Computed values

PBEsol run on In2 P1 Sb1 (C2/m) finished: cell volume V = 190.4 Å³, number of formula units Z = 2, volume per atom = 23.80 Å³
PET-OMat-S (machine-learned potential) run on TiMoCS (P-6m2) finished: cell volume (8 atoms) = 100.7 Å³
PBEsol run on HgSn2ZnTe4 (C2/m) finished: conventional cell volume = 441.2 Å³, number of formula units Z = 2
PBEsol run on AgAu2CuIn2 (P3m1) finished: cell volume V (6 atoms) = 104.7 Å³
revPBE run on KLaHf2Se6 (P4/mmm) finished: unit cell volume = 288.4 Å³, number of formula units Z = 1
PET-OMat-S+D3(BJ) (machine-learned potential) run on SbSeCl (P63mc) finished: unit cell volume (Z = 2) = 167.5 Å³
r2SCAN run on SiC (silicon carbide) (Imm2) finished: unit cell volume (8 atoms) = 90.27 Å³
r2SCAN run on Ge1 O1 Pr1 (R3̄m) finished: unit cell volume (hexagonal axes, 18 atoms) = 362.7 Å³, volume per atom = 20.15 Å³
SevenNet-l3i5 (machine-learned potential) run on Al4 Rh1 Ru1 (Cmmm) finished: unit cell volume = 170.2 Å³, number of formula units Z = 2, volume per atom = 14.18 Å³
r2SCAN+D3(BJ) run on Mo1 S4 Te4 W3 (Pm) finished: volume of the unit cell = 267.1 Å³, number of formula units Z = 1, volume per atom = 22.26 Å³
HSE06 run on Al1 Co2 Ta1 (Fm3̄m) finished: cell volume V = 209.5 Å³, number of formula units Z = 4
r2SCAN+D3(BJ) run on Cl1 Hf1 I2 (Ama2) finished: unit cell volume = 560.5 Å³, number of atoms in the cell = 16
r2SCAN run on Na2 Pb1 Tc1 (R3m) finished: unit cell volume (hexagonal axes, 240 atoms) = 6019 Å³, volume per atom = 25.08 Å³
r2SCAN run on HfAuZn4 (P6/mmm) finished: unit cell volume = 94.52 Å³, number of formula units Z = 1
r2SCAN+rVV10 run on Cu1 O3 Sn2 (P1̄) finished: volume of the conventional unit cell (Z = 12) = 949.7 Å³
SevenNet-l3i5 (machine-learned potential) run on Cu1 F6 Pt1 (R3̄) finished: unit cell volume (hexagonal axes) = 306.5 Å³, number of atoms in the cell = 24